Computed values

Crystal; Space group; System; Theory; Remark; Result
monoclinic Sc3AuN; C2/c; -; r2SCAN; -; "Vzz at the N nucleus 0.11 ×10²¹ V/m²; EFG asymmetry parameter η at the N site 0.31; magnitude of the N quadrupole coupling constant 0.054 MHz; highest N NQR frequency 0.045 MHz"
SiC2; P43212; -; r2SCANh, of the electrons alone, at long wavelengths; -; "birefringence magnitude 0.055; refractive index n 3.227"
orthorhombic U2Sn2S7; Imm2; -; r2SCAN; -; "E_above_hull 126 meV atom⁻¹; E_coh 4.55 eV atom⁻¹; crystal density 6.43 g/cm3; formation energy per atom including spin-orbit coupling -1.100 eV atom⁻¹"
rhombohedral Li4Ta3NbO12; R3; V_O, site 9b, x/a = 0.05, y/b = 0.34, z/c = 0.61; r2SCAN with HSE06 band edges; further charges may be stable; "number of unpaired electrons (q = +2) 0.00; number of unpaired electrons (q = +1) 1"
monoclinic PrZrCl7; Pc; -; r2SCAN+rVV10; 4f moments left out; magnetization M 0.00 Bohr magnetons per atom
tetragonal BaLaCrO4; I4mm; -; r2SCAN+U; -; "E_above_hull 6 meV atom⁻¹; crystal density 6.59 g/cm3"
tetragonal TiTaC2; P4/mmm; -; PBEsol + SOC; -; "plasma energy ħω_p 6.2 eV; r.m.s. band velocity at the Fermi level 0.73 ×10⁶ m/s; logarithmic moment ωln of the Eliashberg function 36 meV; ħω̄_2 50 meV; λ⟨ω²⟩ 1200 meV²; phonon energy at 50% of the integrated e-ph coupling strength λ 35 meV"
cubic Cd3Te2Cl2; I2_13; lattice fixed to that of Hg3Te2Cl2; PBEsol; -; "lowest zone-center optical phonon frequency (negative if imaginary) 22.54 cm^-1; one-third of the trace of the high-frequency dielectric tensor 6.480; directionally averaged long-wavelength refractive index 2.546; signed birefringence (nε − nω) 0.000"
tetragonal SrPtIn6; P4/mmm; -; r2SCAN; -; "a-axis plasma energy 5.5 eV; c-axis plasma frequency 4.2 eV"
orthorhombic YMnS3; Pnma; -; r2SCAN; -; crystal density 4.07 g/cm3
triclinic Ga(SO4)F; P-1; -; r2SCAN shifted to the HSE06 gap; -; "direct optical absorption onset E_onset at 1 μm⁻¹ 7.34 eV; calculated absorption onset energy minus bandgap 0.78 eV; direct optical absorption onset E_onset at 10 μm⁻¹ 8.19 eV; coefficient of direct absorption for 589 nm light 0.00 per μm; ideal solar cell efficiency for a 0.5 μm thick absorber with direct absorption only 0.0 %"
KPdPS4; I4/mcm; -; r2SCAN+rVV10; -; "number of electrons in occupied 3p states per K atom 6.0; occupied K 3p band center relative to the valence band maximum -12.96 eV; number of electrons in occupied 4d states per Pd atom 8.9; occupied Pd 4d band center relative to the valence band maximum -2.07 eV; number of electrons in occupied 3p states per P atom 2.8; number of electrons in occupied 3p states per S atom 4.6"